Calculated properties

formula  symmetry  system  functional  volume at 300 K by SCPH in a learned potential [Å³ per atom]
LiCaI3  R-3c, no. 167  temperature: 300  PET-OMAD, anharmonic (SCPH), at 300 K (on a structure that the potential relaxed and DFT didn't)  37.13